{"compound": "holmium phosphate", "space_group": "I4₁/amd", "method": "HSEsol", "remark": "the highest polar mode's", "TO phonon at Γ [cm⁻¹]": 1094}
{"compound": "Pd₃Pt₃Ag₂", "space_group": "C2/m", "method": "r²SCAN", "field gradient Vzz (Ag) [×10²¹ V/m²]": 2.57, "field gradient's asymmetry (Ag)": 0.10}
{"compound": "vanadium pentoxide (130)", "space_group": "Cmm2", "method": "r²SCAN", "surface energy [J/m²]": 0.39}
{"compound": "gallium niobate", "space_group": "Pnc2", "method": "r²SCAN", "remark": "signs depend on the cell's orientation", "second-harmonic coefficient (d33) [pm/V]": -3.52, "second-harmonic coefficient (d31) [pm/V]": -0.58, "second-harmonic coefficient (d32) [pm/V]": -0.22}